ordered Ti0.5Hf0.5O2 (I41/a, No. 88), lattice fixed to that of TiGeO4
functional: HSE06
remark: without LO-TO splitting
highest-frequency Γ mode without LO–TO splitting: 895 cm-1

ScIr2Ga4 (R-3m, No. 166)
functional: SevenNet-0 (machine-learned potential)
remark: without LO-TO splitting
highest-frequency Γ mode without LO–TO splitting: 226 cm-1

MgInGa4S8 (F-43m), -3% uniaxial strain along [111]
functional: PBEsol
remark: without LO-TO splitting
highest-frequency Γ mode without LO–TO splitting: 381 cm-1

cubic antiperovskite Ca3GeO (Pm-3m, No. 221)
functional: HSE06
remark: without LO-TO splitting
highest-frequency Γ mode without LO–TO splitting: 336 cm-1